Simulation summary

[DFT (r2SCAN)] Am7O12 (space group R-3): net spin moment (with spin-orbit coupling) = 37.84 μB per formula unit
[DFT (r2SCAN)] Ca4SiBi (space group C2/c, no. 15): net spin moment (with spin-orbit coupling) = 0.39 μB per formula unit
[DFT (r2SCAN)] Ni9ZnSb2 (space group P4/mmm, no. 123): net spin moment (with spin-orbit coupling) = 0.97 μB per formula unit
[r²SCAN+rVV10] La5Sb2Te2 (space group Cmce, no. 64): net spin moment (with spin-orbit coupling) = 1.22 μB per formula unit
[DFT (r2SCAN)] Yb2AlSbO6 (space group I4/m, no. 87): net spin moment (with spin-orbit coupling) = 0.11 μB per formula unit
[r²SCAN+rVV10] Y10Os2Br15 (space group P-1): net spin moment (with spin-orbit coupling) = 0.78 μB per formula unit
[DFT (r2SCAN)] Ti2IrGa (space group F-43m, no. 216): net spin moment (with spin-orbit coupling) = 2.02 μB per formula unit
[DFT (r2SCAN)] U3Si2C2 (space group I4/mmm, no. 139): net spin moment (with spin-orbit coupling) = 1.35 μB per formula unit
[DFT (r2SCAN)] Y2Pt2Al3 (space group C2/m, no. 12): net spin moment (with spin-orbit coupling) = 0.60 μB per formula unit
[DFT (r2SCAN)] Mg2Ru5SnSi2 (space group P4/mbm): net spin moment (with spin-orbit coupling) = 1.34 μB per formula unit
[DFT (r2SCAN)] La4PtN2 (space group Cmcm, no. 63): net spin moment (with spin-orbit coupling) = 0.35 μB per formula unit
[DFT (r2SCAN)] Sc7Au2S2 (space group Imm2, no. 44): net spin moment (with spin-orbit coupling) = 2.39 μB per formula unit
[DFT (r2SCAN)] Ba12Au5In (space group Immm, no. 71): net spin moment (with spin-orbit coupling) = 0.75 μB per formula unit
[DFT (r2SCAN)] Ba3BiSc2O9 (space group P-3m1, no. 164): net spin moment (with spin-orbit coupling) = 1.00 μB per formula unit
[DFT (r2SCAN)] Ni3Ir2Ga3 (space group Cmmm, no. 65): net spin moment (with spin-orbit coupling) = 0.38 μB per formula unit
[DFT (r2SCAN)] Y2FeIrSi2 (space group P-4m2, no. 115): net spin moment (with spin-orbit coupling) = 0.10 μB per formula unit
[DFT (r2SCAN)] Ba3Zn2NpO9 (space group P-3m1, no. 164): net spin moment (with spin-orbit coupling) = 1.00 μB per formula unit
[r²SCAN+rVV10] Ba2Rh2SnSi (space group P4mm, no. 99): net spin moment (with spin-orbit coupling) = 0.81 μB per formula unit
[DFT (r2SCAN)] Ba4YNp3O12 (space group C2/m, no. 12): net spin moment (with spin-orbit coupling) = 1.89 μB per formula unit
[r²SCAN+rVV10] CsYb3Se4 (space group P63/mmc): net spin moment (with spin-orbit coupling) = 0.42 μB per formula unit